Simulation summary

At the r2SCAN+rVV10 level, orthorhombic SrBrCl [Pnma] shows a formation energy from the elements of -2.6 eV atom⁻¹. According to r2SCAN meta-GGA, rhombohedral Ca3Ni6IrB2 [R-3m] has a ρλ figure of merit along the worst transport axis of 20.8 ×10⁻¹⁶ Ω m². At the r2SCAN meta-GGA level, orthorhombic Mg6Sn2Ge [Immm] (at 600 K) shows an upper cut-off frequency enclosing 50% of the integrated spectral thermal conductivity κ(ω) of 57 1/cm and an upper cut-off frequency enclosing 90% of the integrated spectral thermal conductivity κ(ω) of 190 1/cm. According to r2SCAN meta-GGA, the (001) orthorhombic Sr3CaCu4O8 surface [Pmmm] (CuO termination above SrO, CuO, SrO, CuO and CaO) has an E_vac − EF of 5.9 eV. At the vdW-DF-cx level, trigonal BaIrSbO6 [P312] shows a maximum local spin moment of 1.092 μB. At the r2SCAN meta-GGA level, rhombohedral Zn4Se3S [R3m] shows a pressure coefficient of the band gap dE_g/dP of 58.4 meV/GPa, a calculated hydrostatic deformation potential of the gap (dE_g/dlnV) of -3.98 eV, a calculated volume deformation potential of the minimum direct band gap of -3.98 eV and a K of 68.1 GPa. At the DFT (PBEsol) level, cubic BaAlF6 [Fm-3m] shows a lowest zone-center optical phonon frequency (negative if imaginary) of 16.48 1/cm. At the linear response in r2SCAN level, Ti3C2N [P-3m1] (spin-orbit: if heavy) shows an electron-phonon mass enhancement parameter λ of 0.32. According to DFT (PBEsol), perovskite KZnF3 [Pm-3m] (+2.4% biaxial strain in the (110) plane, other dimensions held) (remark: doubtful) has a hole effective mass (harmonic mean over directions) of 1.153 m_e. At the r2SCAN+D3(BJ) level, a nanosheet of monoclinic PtSe2Br2 [C2/m] (3 layers) shows a cleavage energy of 0.3 J/m^2. According to MACE-MPA-0+D3(BJ) (machine-learned potential), Ba2C3 [Pnnm] (remark: doubtful: it relaxed to a cell whose proportions differ from the given one's by over 8%) has a VRH shear modulus G of 16.39 GPa, a Hill Young's modulus EH of 44.10 GPa, a Poisson's ratio (Hill) of 0.346, a longitudinal sound speed in the polycrystalline material of 3.899 km s⁻¹, a polycrystalline shear wave velocity of 1.894 km s⁻¹ and an elastic Debye temperature θD of 224.1 K. At the r2SCAN meta-GGA level, Sr2Pt4Al3 [Cmce] shows a Fermi-level density of states of 0.37 per eV per atom. At the r2SCAN+rVV10 level, monoclinic Ba3Si2As4 [C2/c] shows a modulus of rigidity (G) of 26 GPa and a Young's modulus of elasticity of 64 GPa. According to r2SCAN meta-GGA, monoclinic KMg3Pd(AsO4)3 [C2/c] has a first-neighbor distance r(As–O) of 1.67 Å, a first-neighbor distance r(Pd–O) of 2.02 Å, a first-neighbor distance r(Mg–O) of 2.03 Å and a first-neighbor distance r(K–O) of 2.66 Å. According to r2SCAN + spin-orbit coupling, rhombohedral AgInSn2Br6 [R3] has a r2SCAN+SOC band gap of 1.96 eV. According to r2SCAN+rVV10, triclinic TaTe2Br6 [P-1] has a CBM effective mass of 3.20 m_e. At the HSE06 + spin-orbit coupling level, monoclinic iridium pernitride [P21/c] shows an intrinsic σ/τ along the most conductive axis at 600 K of 0.00043 ×10¹⁸ per Ω m s, an intrinsic σ/τ along the most conductive axis at 900 K of 0.033 ×10¹⁸ per Ω m s, an undoped electrical conductivity normalised by relaxation time τ (second principal axis, 600 K) of 0.00027 ×10¹⁸ per Ω m s, an undoped electrical conductivity normalised by relaxation time τ (second principal axis, 900 K) of 0.019 ×10¹⁸ per Ω m s, an undoped electrical conductivity normalised by relaxation time τ (third principal axis, 600 K) of 0.00027 ×10¹⁸ per Ω m s and an undoped electrical conductivity normalised by relaxation time τ (third principal axis, 900 K) of 0.018 ×10¹⁸ per Ω m s. According to r2SCAN meta-GGA, monoclinic LiSr2Al(CN2)4 [C2/c] (remark: elastically unstable) has an elastic stiffness constant C11 of 70.7 GPa, an elastic stiffness constant C12 of 41.9 GPa, an elastic stiffness constant C13 of 28.4 GPa, an elastic stiffness constant C22 of 203 GPa, an elastic stiffness constant C23 of 49.1 GPa and an elastic stiffness constant C33 of 78.1 GPa. According to SG4, the (010) monoclinic K2HgTe2 surface [C2/m] (10.6 Å film) has an E_vac − E_VBM of 4.5 eV. According to r2SCAN meta-GGA, Ra3Mo2O9 [R-3c] has a formation energy from the elements of -2.7 eV atom⁻¹. According to r2SCAN meta-GGA, monoclinic RbNaYF5 [C2/c] has an energy above hull (E_hull) of 74 meV atom⁻¹, an atomization energy per atom of 4.96 eV atom⁻¹ and a density ρ of 3.11 g/cm3. According to r2SCAN meta-GGA, calcium ferrite-type CaAl2O4 [Pnma] has a density ρ of 3.99 g/cm3, a signed distance to the hull of all other phases (positive above) of 32 meV atom⁻¹ and an atomization energy per atom of 6.24 eV atom⁻¹. Experiment gives CaAl2O4 (orthorhombic) a density of 2.98 g/cm³ (single crystal). According to r2SCAN meta-GGA, monoclinic PdCu4Au [P21/m] has a closest Cu–Cu contact distance of 2.42 Å, a first-neighbor distance r(Pd–Cu) of 2.55 Å and a first-neighbor distance r(Cu–Au) of 2.57 Å. According to r2SCAN+rVV10, rhombohedral Ca4C3S [R3m] has an average QTAIM charge of Ca of 1.16 e, an average QTAIM charge of C of -1.02 e and an average QTAIM charge of S of -1.59 e. At the r2SCAN+rVV10 level, Fm-3m Co2MnSn(110) on I-42d CdSnP2(110) (remark: this method failed a lab check: work of separation) shows a work per unit area to separate the interface into two free surfaces of 2.28 J/m^2. According to r2SCAN meta-GGA, Li3SmY2S6 [C2/m] (remark: 4f levels left out) has an energy above hull (E_hull) of 1 meV atom⁻¹ and a density ρ of 3.60 g/cm3. At the vdW-DF-cx level, a neutral Zr-on-Hf antisite in ScHfZr2 [P4/mmm] (32-atom cell) shows a density of states within about 0.4 eV of the Fermi energy of 1.454 states/eV per atom. According to r2SCAN meta-GGA, orthorhombic yttrium barium copper oxide has a K0 of 126 GPa. Measurements on it find a bulk modulus of 103 GPa (oxygen-deficient O7-δ, high-pressure X-ray diffraction). According to r2SCAN meta-GGA, orthorhombic CaPd2As2 [Pccn] has a modulus of rigidity (G) of 32 GPa and a Young's modulus of elasticity of 86 GPa. According to r2SCAN+rVV10, tetragonal CaBi3O4Br3 [I4mm] has an energy above hull (E_hull) of 25 meV atom⁻¹, an atomization energy per atom of 4.00 eV atom⁻¹, a density ρ of 7.35 g/cm3 and a SOC-corrected formation energy of -1.542 eV atom⁻¹. According to r2SCAN meta-GGA, InAlF6 [R-3] has an energy above hull (E_hull) of 0.0 meV atom⁻¹, an atomization energy per atom of 4.75 eV atom⁻¹ and a density ρ of 4.25 g/cm3. According to r2SCAN meta-GGA, tetragonal BaSi2P2 [P42mc] has a refractive index for light polarized perpendicular to the c axis of 3.163 and an index of refraction for c-polarized light of 3.016.